DFT results

compound, space group, method, result
LaCrWO6, P-31c, r²SCAN+U, E above hull 23 meV/atom; density 6.55 g/cm^3
ZrHSI, No. 160, r²SCAN+rVV10, E above hull 0.0 meV/atom; cohesive energy Ec 4.42 eV per atom; density 5.28 g/cm^3; spin-orbit-corrected formation energy per atom -1.203 eV per atom